formula	functional	remark	total thermal conductivity k (100 K) [W/m·K]	total thermal conductivity k (150 K) [W/m·K]	total thermal conductivity k (200 K) [W/m·K]	total thermal conductivity k (250 K) [W/m·K]	total thermal conductivity k (400 K) [W/m·K]	total thermal conductivity k (500 K) [W/m·K]
a-W–Al–N (74 at.% W, 5 at.% Al and 21 at.% N)	r²SCAN	a learned potential made the glass; this method failed its lab check	1.72	2.43	3.12	3.79	5.85	7.26